Computed values

Mg2GeO4 in Cmc2_1 by HSE06 -> volume of the unit cell (Z = 4) 261.7 Å³, volume per atom 9.348 Å³
VCuCaOF6 in Ima2 by r2SCAN -> unit-cell volume 570.8 Å³, number of atoms in the cell 40